{"compound": "trigonal Ba1 Li2 Mn1 O8 V2", "space_group": "P-3", "method": "r2SCAN+U", "vibrational free energy (50 K) [meV/atom]": 70, "vibrational free energy (100 K) [meV/atom]": 69, "vibrational free energy (200 K) [meV/atom]": 59, "vibrational free energy (298 K) [meV/atom]": 43, "vibrational free energy (600 K) [meV/atom]": -44, "vibrational free energy (1000 K) [meV/atom]": -212}
{"compound": "tetragonal Mn1 Ni6 Zn1", "space_group": "P4/mmm", "method": "DFT-PBEsol", "electron phonon coupling lambda (carriers by spin, minority)": 0.21, "transport electron phonon coupling (carriers by spin, minority)": 0.23}
{"compound": "rhombohedral Co8 Cr1 Hf3", "space_group": "R3m", "method": "DFT-r2SCAN", "plasma frequency [eV]": 2.43, "rms Fermi velocity [×10⁵ m/s]": 1.77, "resistivity times mean free path [×10⁻¹⁶ Ω m²]": 16.9, "lowest plasma frequency [eV]": 1.79, "highest plasma frequency [eV]": 2.70, "resistivity times mean free path along best axis [×10⁻¹⁶ Ω m²]": 14.7}
{"compound": "ThCrS3", "space_group": "Pnma", "system": "(001) surface, 11.7 Å film", "method": "DFT-PBEsol", "remark": "not the ground state", "surface energy [J/m²]": 0.79}
{"compound": "F-43m AlP(110) on I-42d ZnGeP2(110)", "method": "DFT-HSE06", "remark": "not checked against measurements", "valence offset (film less substrate) [eV]": -0.62, "conduction offset (film less substrate) [eV]": -0.23}
{"compound": "triclinic Co3 Fe2 Pd3", "space_group": "P-1", "method": "PBEsol+DMFT", "largest lasting moment of a d shell in the paramagnet [μB]": 2.501, "largest instantaneous moment of a d shell [μB]": 2.750}
{"compound": "monoclinic H4 Li4 O3 S1", "space_group": "Pm", "method": "DFT-PBEsol", "volume [Å³ per atom]": 9.4}
{"compound": "monoclinic Li5 O6 Pu1", "space_group": "C2/m", "method": "r2SCAN+U", "volume [Å³ per atom]": 9.4}
{"compound": "Sc2AsSe", "space_group": "P4/mmm", "method": "DFT-r2SCAN", "volume [Å³ per atom]": 20.4}
{"compound": "wurtzite AlN", "space_group": "P63mc", "system": "interstitial Cr", "method": "DFT-HSE06", "zero phonon line (hole capture at charge +1) [eV]": 2.87, "relaxation energy (hole capture at charge +1) [eV]": 0.68, "mean phonon energy (hole capture at charge +1) [meV]": 91, "lower bound on the Huang Rhys factor (hole capture at charge +1)": 7.5, "classical barrier to nonradiative capture (hole capture at charge +1) [eV]": 1.75, "emission peak if radiative (hole capture at charge +1) [eV]": 2.19}
{"compound": "rhombohedral As1 O3 Sc1", "space_group": "R3m", "method": "DFT (LDA)", "formation energy [eV per atom]": -2.63}
{"compound": "Sr3GaRhO6", "space_group": "R-3c", "method": "DFT-r2SCAN", "distance to the next valence band [eV]": 0.00}